Simulation summary

Ta3Mo3Ge2Si (space group P-62m, no. 189) was studied in HSE06, where its enthalpy of formation equals -0.51 eV/atom. Within evGW0@r2SCAN, ordered Cd0.75Zn0.25Te (space group P-4m2, no. 115) is found to have a calculated band gap of 1.82 eV. Within r2SCAN, La2Ni3Al5 (space group Ibam) is found to have a DOS at EF of 0.38 per eV per atom. The (100) surface of PbNi2V2O8 (space group I41cd) was studied in r2SCAN+U, where its E_surf equals 0.84 J/m^2. Cu4IBr2Cl (space group I-42m, no. 121) was studied in r2SCAN, where its electron effective mass for density of states calculations equals 0.21 m_0, its Nc at 300 K equals 2.5e+18 cm^-3, its energy of the next conduction band above the lowest one equals 2.12 eV, its effective mass (holes) equals 1.4 m_0, its mdh* equals 3.4 m_0 and its hole effective density of states (Nv) at 300 K equals 1.6e+20 cm^-3. ZrTa2C3 (space group Immm, no. 71) was studied in r2SCAN, where its elastic shear modulus equals 215 GPa and its E equals 521 GPa. Y2CuS (space group Cmcm, no. 63) was studied in r2SCAN (remark: metallic, and in good metals electrons carry most of the heat), where its B/G equals 2.16, its vl equals 5.10 km/s, its shear wave velocity equals 2.73 km/s, its average elastic wave velocity vm equals 3.04 km/s, its θD equals 326 K and its glass limit of κ_lat equals 0.76 W/m-K. Within HSE06, Pd4In3 (space group R-3) (+2.25% uniaxial strain along [1-100]) is found to have a volume per atom of 17.2 Å^3/atom. Within r2SCAN+U, SrW4O12 (space group Im-3m) is found to have a volume per atom of 13.4 Å^3/atom. Hg2SiSeS3 (space group P1, no. 1) was studied in PET-OMAD-S (machine-learned potential), where its volume per atom equals 23.2 Å^3/atom. Within PBEsol, NaCa3Zn2 (space group P4mm) is found to have a min. optical phonon freq. at Γ (imag. as negative) of 49.37 cm⁻¹. Within r2SCAN + SOC, YAgSe2 (space group P-421m, no. 113) is found to have a σ/τ at zero doping and T = 900 K of 0.00081 ×10¹⁸ per Ω m s. Pd3B (space group Pnma) was studied in r2SCAN with the coupling to phonons, where its Sommerfeld coefficient γ (r2SCAN, SOC-corrected where applicable) equals 4.22 mJ/(mol K²). ZnTiNb2O8 (space group P2, no. 3) was studied in r2SCAN, where its maximum phonon frequency equals 861 cm⁻¹, its highest LO phonon frequency at Γ equals 851 cm⁻¹, its average phonon frequency ⟨ω⟩ equals 370 cm⁻¹, its θD (from mean phonon frequency) equals 710 K, its widest phononic band gap equals 0 cm⁻¹ and its vibrational energy at 0 K equals 68.8 meV per atom. Within HSE06, SrCoSeO6 (space group C2) is found to have a calculated band gap of 2.82 eV. Within r2SCAN, LaMoN3 (space group C2/c) is found to have a bulk modulus of 90 GPa. Within r2SCAN, K2Li2P2O7 (space group C2/c, no. 15) is found to have a calculated smallest direct gap of 5.97 eV. Within r2SCAN, Sc5Pt2Ga5 (space group C2/m, no. 12) is found to have an electron occupation of the 4p subshell per gallium atom of 2.5 and a DOS-weighted average of E − EF over occupied Ga 4p states of -2.63 eV. Within r2SCAN+rVV10, Gd3UO4Br4 (space group Amm2, no. 38) is found to have an average Bader volume per Gd atom of 15.6 Å^3, an average Bader volume per U atom of 19.9 Å^3, an average Bader volume per O atom of 12.1 Å^3 and an average Bader volume per Br atom of 31.9 Å^3. Within r2SCAN, Ti2Ga3 (space group Fdd2, no. 43) is found to have a bare intraband plasma frequency ħω_p of 3.19 eV, a smallest principal value of unscreened ħω_p of 2.59 eV, a lowest plasmon frequency of 15.90 eV, a solar absorptance at zero transmittance of 46 %, a visible transmittance T_vis at a film thickness of 10 nm of 26 % and a hyperbolic spectral bandwidth Δ(ħω) of 0.00 eV. Sr2MgReO6 (space group C2/m) was studied in r2SCAN, where its ⟨q_Bader⟩(Sr) equals 1.64 e, its ⟨q_Bader⟩(Mg) equals 1.76 e, its ⟨q_Bader⟩(Re) equals 2.83 e and its ⟨q_Bader⟩(O) equals -1.31 e. In2SSe2 (space group Imm2, no. 44) was studied in PET-MAD-S 1.6+D3(BJ) (machine-learned potential), where its min. optical phonon freq. at Γ (imag. as negative) equals 57.80 cm⁻¹. Within r2SCAN + SOC, holes in the valence band of Ag2HgGeTe2Se2 (space group Fmm2, no. 42) (remark: The undoped crystal's own electrons and holes change the coefficient by 10 μV/K or more up to 10¹⁹ per cm³ at 300 K, up to 10²⁰ at 600 K and up to 10²⁰ at 900 K, and the second set's often at heavier doping and lower temperature too. Those values, of which some even have their sign reversed, hang on the overlap, and on giving electrons and holes the same relaxation time. r2SCAN can close a real gap. HSE06 gives these bands a gap of 0.20 eV) is found to have a thermopower at 600 K for a doping level of 1e+18 cm⁻³ of -40 μV K⁻¹, a thermopower at 600 K for a doping level of 1e+19 cm⁻³ of 6 μV K⁻¹, a thermopower at 600 K for a doping level of 1e+20 cm⁻³ of 189 μV K⁻¹ and a thermopower at 600 K for a doping level of 1e+21 cm⁻³ of 97 μV K⁻¹. When V3Ge (Pm-3n) is measured, the formation enthalpy is -141.2 kJ/mol (cubic, 298 K). A15 V3Ge (space group Pm-3n) was studied in r2SCAN, where its enthalpy of formation equals -0.38 eV/atom. Within r2SCAN+DMFT at 600 K, paramagnetic, with an assumed rate for phonons, RuAs2O6 (space group P42/mnm, no. 136) (remark: with mostly assumed scattering) is found to have an electrical resistivity at 600 K from dynamical mean-field theory of 92 μΩ cm. Within r2SCAN+rVV10, SrMgSb2 (space group I4/mmm, no. 139) is found to have a ⟨q_Bader⟩(Sr) of 1.41 e, a ⟨q_Bader⟩(Mg) of 1.54 e and a ⟨q_Bader⟩(Sb) of -1.48 e. The 151Eu Mössbauer spectrum of LaEuPd4Si4 (space group P4/mmm) was studied in r2SCAN, where its Eu Mössbauer isomer shift with respect to EuF3 equals -7.3 mm/s, its e²qQ for Eu equals -2.28 mm/s, its europium electric field gradient (Vzz) equals -1.81 ×10²¹ V/m² and its EFG asymmetry parameter η at the Eu site equals 0.00. Within MACE-MPA-0 (machine-learned potential), TiRhAg2 (space group I4/mmm, no. 139) (under an applied pressure of 4.5 GPa) (remark: without LO-TO splitting) is found to have an ω_max(Γ) of 235 cm⁻¹. Within r2SCANh, Nb3GaN (space group Cmcm, no. 63) is found to have a volume per atom of 14.4 Å^3/atom. Ca2Pt8P (space group Amm2, no. 38) was studied in r2SCAN, where its interband ε2 at 3 eV equals 13 and its interband ε2 at 5 eV equals 5.7. Within r2SCAN, Y2IrGa (space group P4/mmm, no. 123) is found to have an interband ε2 at 0.5 eV of 39, an interband ε2 at 0.75 eV of 45, an interband ε2 at 1 eV of 29, an interband ε2 at 1.25 eV of 19, an interband ε2 at 1.5 eV of 18 and an interband ε2 at 2 eV of 14. SnSi3Ge4 (space group R3m) was studied in HSE06, where its calculated band gap equals 0.45 eV.